Computed values

We ran DFT (PBEsol) on InAl2GaAs2Sb2 in Cm and found that its empirical Vickers hardness estimate is 4.488 GPa, its longitudinal sound velocity vl (polycrystalline) is 4.466 km/s, its polycrystalline shear wave velocity is 2.477 km/s and its Debye temperature ΘD from the average sound velocity is 273.6 K.